With r²SCAN with HSE06 band edges, we obtain for a crystalline MoWN2 electrode on a-HfO2, interfacial oxygen 2 nm⁻² (remark: a learned potential made the glass; doubtful) a p-type Schottky barrier of 3.726 eV.
Calculations on a GaTi electrode on a-SiO2 with r²SCAN with HSE06 band edges (remark: a learned potential made the glass; doubtful) yield a p-type Schottky barrier of 5.041 eV.
With r²SCAN with HSE06 band edges, we obtain for a crystalline TiZrC2 electrode on a-ZrO2, interfacial oxygen 2 nm⁻² (remark: a learned potential made the glass; doubtful) a p-type Schottky barrier of 4.321 eV.
With r²SCAN with HSE06 band edges, we obtain for a crystalline MoTc electrode on a-HfO2 (remark: a learned potential made the glass; doubtful) a p-type Schottky barrier of 4.047 eV.
Calculations on a PtZn electrode on a-ZrO2 with r²SCAN with HSE06 band edges (remark: a learned potential made the glass; doubtful) yield a p-type Schottky barrier of 3.528 eV.
Calculations on a CrMn electrode on a-Al2O3 with r²SCAN with HSE06 band edges (remark: a learned potential made the glass; doubtful) yield a p-type Schottky barrier of 4.356 eV.
With r²SCAN with HSE06 band edges, we obtain for a Co3Ca electrode on a-ZrO2 (remark: a learned potential made the glass; doubtful) a p-type Schottky barrier of 4.36 eV.
With r²SCAN with HSE06 band edges, we obtain for crystalline ScZr on amorphous HfO2 (remark: a learned potential made the glass; doubtful) a p-type Schottky barrier of 4.499 eV.
Calculations on a crystalline Pd3Ru electrode on a-HfO2, interfacial oxygen 2 nm⁻² with r²SCAN with HSE06 band edges (remark: a learned potential made the glass; doubtful) yield a p-type Schottky barrier of 2.621 eV.
With r²SCAN with hybrid band edges, we obtain for a-Sc0.8La0.2O1.09N0.27 on a GaN substrate (remark: a learned potential made the glass) a valence band offset (VBO, hole barrier) of -0.238 eV.
Calculations on BiOBr monolayer on an Au(100) electrode with r²SCAN+rVV10 with HSE06 band edges (remark: this method failed a lab check: a barrier's change between two contacts, against spectra) yield a p-type Schottky barrier of 3.306 eV.
Calculations on a-In0.8Ti0.2O1.6 on a GaN substrate with r²SCAN with hybrid band edges (remark: a learned potential made the glass) yield a valence band offset (VBO, hole barrier) of 1.059 eV.
With r²SCAN with HSE06 band edges, we obtain for crystalline TiN on amorphous HfSiO4 with 7 O/nm² between them (remark: a learned potential made the glass; doubtful) a p-type Schottky barrier of 2.797 eV.
Calculations on a crystalline MoTiC2 electrode on a-ZrO2, interfacial oxygen 2 nm⁻² with r²SCAN with HSE06 band edges (remark: a learned potential made the glass; doubtful) yield a p-type Schottky barrier of 4.056 eV.
With r²SCAN with HSE06 band edges, we obtain for a crystalline Ta3TiN4 electrode on a-Al2O3, interfacial oxygen 4.5 nm⁻² (remark: a learned potential made the glass; doubtful) a p-type Schottky barrier of 3.559 eV.
Calculations on a-Ta0.7Zn0.3O1.49N0.37 on a GaN substrate with r²SCAN with hybrid band edges (remark: a learned potential made the glass) yield a valence band offset (VBO, hole barrier) of 0.212 eV.
With r²SCAN+rVV10 with HSE06 band edges, we obtain for an AlB2-type YSi2(10-11)/tetragonal Bi2O2Te(101) Schottky contact (remark: this method failed a lab check: a barrier's change between two metals on one substrate) a p-type Schottky barrier of 0.736 eV.
With r²SCAN+rVV10 with HSE06 band edges, we obtain for Fm-3m ZrB12(100) on C2/c BiVO4(010) (remark: this method failed a lab check: a barrier's change between two metals on one substrate) a p-type Schottky barrier of 2.86 eV.
Calculations on crystalline Nb3W on amorphous HfSiO4 with 2 O/nm² between them with r²SCAN with HSE06 band edges (remark: a learned potential made the glass; doubtful) yield a p-type Schottky barrier of 4.382 eV.
Calculations on PbI2 monolayer on a CoSi2(110) electrode with r²SCAN+rVV10 with HSE06 band edges (remark: this method failed a lab check: a barrier's change between two contacts, against spectra) yield a p-type Schottky barrier of 2.071 eV.
With r²SCAN with hybrid band edges, we obtain for a-Sc0.9Ca0.1O1.45 on a GaN substrate (remark: a learned potential made the glass) a valence band offset (VBO, hole barrier) of 0.953 eV.
With r²SCAN with HSE06 band edges, we obtain for Fe3Cd on amorphous ZrO2 (remark: a learned potential made the glass; doubtful) a p-type Schottky barrier of 3.987 eV.
With r²SCAN with hybrid band edges, we obtain for a-Al0.8Mg0.2O1.4 on a 4H-SiC substrate (remark: a learned potential made the glass) a valence band offset (VBO, hole barrier) of 2.891 eV.
With r²SCAN with HSE06 band edges, we obtain for a Hf3Ca electrode on a-HfO2 (remark: a learned potential made the glass; doubtful) a p-type Schottky barrier of 4.58 eV.